Computed values

Calculations on tetragonal Ba2AmZrO6 (barium americium zirconium oxide) in P4/mmm, #123 with HSE06 with independent particles yield an electronic permittivity by independent particles on HSE06's bands of 4.15 and an absorption coefficient at 193 nm on HSE06's bands of 34.36 per μm.